Formula; Space group; System; Theory; Remark; Result; lab value
ordered Cd0.5Zn0.5Te; P1, triclinic; Cu_{Zn} defect (site 1 of 3), substitution level 1/6; r2SCAN+SOC; doubtful: it includes the strain energy of another functional's geometry; substitution energy 1.25 eV; -
Ba3CaI8; Cm; -; r2SCAN+rVV10; -; "⟨V_Bader⟩(Ba) 29.3 Å3; ⟨V_Bader⟩(Ca) 15.3 Å3; ⟨V_Bader⟩(I) 53.7 Å3"; -
SrSixGe1−xO3 (x = 0.25); C2/c, monoclinic; random solid solution; r2SCAN meta-GGA; -; "E_mix 2.5 meV atom⁻¹; symmetric Margules parameter W 0.066 eV per shared site; density 4.17 g/cm^3; V/V_Vegard − 1 0.1 %"; -
Cu (copper); -; diffusion of interstitial He; r2SCAN meta-GGA; -; E_mig for 3D diffusion 0.09 eV; -
Mn2FeIr2CoAl2; P-4m2, tetragonal; -; AM05; doubtful: it includes the strain energy of another functional's geometry; formation energy -0.39 eV/atom; -
intermetallic Os2TaGa; Fm-3m, cubic; -; GGA-PBEsol; -; "elastic shear modulus 133 GPa; Young's modulus E 348 GPa"; -
intermetallic YMgZr; Pmmn, orthorhombic; -; r2SCAN meta-GGA; -; "Drude plasma frequency 2.91 eV; √⟨v_F²⟩ 3.29 ×10⁵ m/s; figure of merit ρ0λ 20.8 ×10⁻¹⁶ Ω m²; minimum plasma frequency 2.10 eV; maximum Drude plasma frequency 3.59 eV; ρ0λ along the best axis 12.9 ×10⁻¹⁶ Ω m²"; -
CsNO3 (cesium nitrate); R3m, rhombohedral; -; r2SCAN+rVV10; -; "density 3.63 g/cm^3; formation energy with respect to competing phases 23 meV atom⁻¹; cohesive energy of the solid 3.94 eV/atom"; CsNO3 (α): density 3.685 g/cm³ (293 K)
P2S3 (diphosphorus trisulfide); Pmn21, orthorhombic; 2D sheet, number of layers: 4; HSE06+D3; -; cleavage energy Ecl 0.15 J m⁻²; -
Sr2NiO4; I4/mmm; spins ferromagnetic; r2SCAN meta-GGA; doubtful: it includes the strain energy of another functional's geometry; formation energy -2.22 eV/atom; -
hafnium palladium silicide (Hf2PdSi2); C2/m, monoclinic; -; MACE-MPA-0 (machine-learned potential); -; formation energy -0.87 eV/atom; -
YSc4Ir5; P4/mmm; neutral Y-on-Sc antisite (8-fold site), 40-atom cell, from the pure elements; PET-OMAD-S (machine-learned potential); -; defect formation enthalpy ΔHf 0.79 eV; -
C6H14Cl3N2NaO8; P-1, triclinic; -; r2SCAN+rVV10; -; "mh* along a 1.8 m₀; mh* (2° from b) 17 m₀"; -
amorphous Si0.3Te0.7O2; -; -; r2SCAN+rVV10; "a learned potential made the glass; this method failed its lab check; its conductivities tend to be low"; "Allen-Feldman thermal conductivity at room temperature 0.534 W/mK; thermal diffusivity D at room temperature 0.267 mm²/s"; -
cubic K3Bi; Fm-3m; -; r2SCAN+rVV10; -; "B/G ratio 1.77; longitudinal sound velocity vL 2.68 km s⁻¹; transverse speed of sound 1.52 km s⁻¹; average sound speed v_avg 1.69 km s⁻¹; TD 149 K; κL,min 0.28 W/mK"; -
cyclododecasulfur (sulfur); -; ε_biax = +2.4% in the (010) plane, all other strains zero; GW (G0W0@r2SCAN); -; computed direct gap Eg,dir 3.971 eV; -
RbH5; C2/m; -; r2SCAN shifted to the HSE06 gap; -; "zero-frequency electronic refractive index 1.67; high-frequency relative permittivity 2.80; 589 nm refractive index 1.74; static electronic birefringence 0.308; birefringence value (Δn) at λ = 589 nm 0.370; Abbe number 12"; -
Cu5C2S; P1; -; r2SCAN meta-GGA; -; volume 12.5 Å3/atom; -
intermetallic Y2Pd; I4/mmm, tetragonal; -; r2SCAN meta-GGA; -; "volume-specific absorption cross-section σ_abs/V of a small sphere in H₂O (400–700 nm) 25 μm²/μm³; volume-specific absorption cross-section σ_abs/V of a small sphere in H₂O (700–1350 nm) 5.7 μm²/μm³"; -
titanium selenide (Ti2Se3); R-3c, rhombohedral; (10-11)-oriented surface, 10.3 Å thick film; MACE-MPA-0 (machine-learned potential); -; surface energy γ 0.65 J m⁻²; -
lutetium magnesium germanide (Lu2MgGe2); P4/mbm, tetragonal; -; r2SCAN meta-GGA; -; "spectral reflectance R(λ) at 450 nm 49 %; spectral reflectance R(λ) at 550 nm 50 %; spectral reflectance R(λ) at 633 nm 48 %; spectral reflectance R(λ) at 650 nm 48 %"; -
Mo(110)/CoF2(100); -; -; r2SCAN+rVV10 with HSE06 band edges; this method failed a lab check: a barrier's change between two metals on one substrate; "Schottky barrier height for electrons 2.51 eV; Schottky barrier height for holes 2.46 eV"; -
Hf3Pt2PdZnIn2; Amm2, orthorhombic; -; GGA-PBEsol; without LO-TO splitting; ω_max(Γ) 221 cm⁻¹; -
Sr2ZnRhO6; R-3; -; r2SCAN+SOC; -; "magnetocrystalline anisotropy coefficient 0.38 MJ/m³; magnetic anisotropy energy (MAE) 0.29 meV per magnetic atom"; -